[r2SCAN] tetragonal ZnBaSi (space group P4/nmm): volume of the unit cell = 154.1 Å³, number of atoms in the cell = 6, volume per atom = 25.68 Å³
[PBEsol] Fe5Ga2Sn (space group I4/mmm): unit cell volume = 199.2 Å³, number of atoms in the cell = 16, volume per atom = 12.45 Å³
[r2SCAN] cubic Pd₃Ho₂Sb₂ (space group Pn-3m): unit-cell volume (Z = 2) = 297.1 Å³, volume per atom = 21.22 Å³
[rVV10] orthorhombic IF₃ (space group Cmc2₁): conventional cell volume = 276.7 Å³, number of formula units Z = 4
[PBEsol] monoclinic Cd₄BeSe₂Te₃ (space group Cm): unit cell volume (20 atoms) = 575.5 Å³
[MACE-MPA-0 (machine-learned potential)] trigonal InAlN₂ (space group P3m1): cell volume V = 52.61 Å³, number of formula units Z = 1
[PBEsol] BaZrO3 (space group Imma): volume of the conventional unit cell = 291.9 Å³, number of formula units Z = 4
[BLYP] MgHg2Te3 (space group P-3m1): cell volume = 180.3 Å³, number of formula units Z = 1